| crystal | symmetry | theory | remark | result |
|---|---|---|---|---|
| rhombohedral Y2Co2I | R-3m | r²SCAN | the magnetic order is undecided | largest atomic moment 1.68 μB; magnetisation 0.00 T; size of the spin polarisation at Fermi level 0.0 %; lead of parallel spins over the best other order -2 meV per magnetic atom |
| CrVO4-type titanium(III) phosphate | - | r²SCAN | - | largest atomic moment 0.66 μB; magnetisation 0.00 T; lead of parallel spins over the best other order -37 meV per magnetic atom |
| trigonal nickel metavanadate | P-3 | r²SCAN | - | largest atomic moment 1.62 μB; magnetisation 0.00 T; lead of parallel spins over the best other order -1 meV per magnetic atom |
| orthorhombic Na2MnTe2 | Ibam | HSE06 | - | largest atomic moment 4.41 μB; magnetisation 0.00 T; lead of parallel spins over the best other order -126 meV per magnetic atom |